Ba2YbInSe5 in Cmc21 by r2SCAN+rVV10 -> volume of the conventional unit cell (36 atoms) 1060 Å³
W3Mn3C in Fd-3m by DFT-PBE -> unit cell volume 1374 Å³, number of atoms in the cell 112
Pd$_2$Sb$_2$S$_5$ in No. 164 by DFT-r2SCAN -> conventional cell volume 186.2 Å³, number of formula units Z 1
LiAu$_2$PO$_4$ in No. 82 by MACE-MPA-0 (machine-learned potential) -> volume of the unit cell 208.1 Å³, number of atoms in the cell 16
CaAg2Si2 in I4/mmm by DFT-PBE -> volume of the unit cell 194.1 Å³, number of atoms in the cell 10
PbSnCu$_8$Pt$_6$ in No. 2 by PET-OMat-S (machine-learned potential) -> cell volume (Z = 1) 235.6 Å³
Al$_2$Au$_2$Sr in No. 129 by DFT-r2SCAN -> volume of the conventional unit cell (10 atoms) 212.2 Å³, volume per atom 21.22 Å³
AgTa$_2$ in No. 164 by EAM (force field) (remark: doubtful: it relaxed to a cell whose proportions differ from the given one's by over 8%) -> cell volume (Z = 1) 54.70 Å³, volume per atom 18.23 Å³